Simulation summary

1. monoclinic Fr5H3I2 (C2/m): r2SCAN+rVV10 unit cell volume (20 atoms) 876.0 Å³
2. tetragonal Th2O3Se (P4/nmm): r2SCAN+rVV10 unit cell volume 201.1 Å³, number of atoms in the cell 12
3. hexagonal U2Co3Be (P63/mmc): PBEsol unit cell volume (Z = 2) 153.7 Å³, volume per atom 12.81 Å³
4. cubic Ba2ZnMoO6 (Fm-3m): PBEsol unit cell volume 524.6 Å³, number of formula units Z 4